{"formula": "amorphous La2O3-TiO2-ZrO2-Sc2O3 (molar ratio 35.3:33.1:23:8.6)", "xc": "r2SCAN+rVV10", "remark": "a learned potential made the glass; this method failed its lab check; its conductivities tend to be low", "Allen-Feldman thermal conductivity (100 K) [W/(m K)]": 0.412, "Allen-Feldman thermal conductivity (150 K) [W/(m K)]": 0.572, "Allen-Feldman thermal conductivity (200 K) [W/(m K)]": 0.686, "Allen-Feldman thermal conductivity (250 K) [W/(m K)]": 0.766, "Allen-Feldman thermal conductivity (400 K) [W/(m K)]": 0.890, "Allen-Feldman thermal conductivity (500 K) [W/(m K)]": 0.927}
{"formula": "amorphous (Na2O)0.339(SiO2)0.661", "xc": "r2SCAN+rVV10", "remark": "a learned potential made the glass; this method failed its lab check; its conductivities tend to be low", "Allen-Feldman thermal conductivity (100 K) [W/(m K)]": 0.427, "Allen-Feldman thermal conductivity (150 K) [W/(m K)]": 0.553, "Allen-Feldman thermal conductivity (200 K) [W/(m K)]": 0.632, "Allen-Feldman thermal conductivity (250 K) [W/(m K)]": 0.686, "Allen-Feldman thermal conductivity (400 K) [W/(m K)]": 0.778, "Allen-Feldman thermal conductivity (500 K) [W/(m K)]": 0.811}
{"formula": "amorphous Ti37Hf32Al31 oxide", "xc": "r2SCAN+rVV10", "remark": "a learned potential made the glass; this method failed its lab check; its conductivities tend to be low", "Allen-Feldman thermal conductivity (600 K) [W/(m K)]": 1.19}
{"formula": "amorphous SnO2-Ga2O3-WO3 (molar ratio 71:18.3:10.7)", "xc": "r2SCAN+rVV10", "remark": "a learned potential made the glass; this method failed its lab check; its conductivities tend to be low", "Allen-Feldman thermal conductivity (100 K) [W/(m K)]": 0.422, "Allen-Feldman thermal conductivity (150 K) [W/(m K)]": 0.569, "Allen-Feldman thermal conductivity (200 K) [W/(m K)]": 0.671, "Allen-Feldman thermal conductivity (250 K) [W/(m K)]": 0.743, "Allen-Feldman thermal conductivity (400 K) [W/(m K)]": 0.859, "Allen-Feldman thermal conductivity (500 K) [W/(m K)]": 0.895}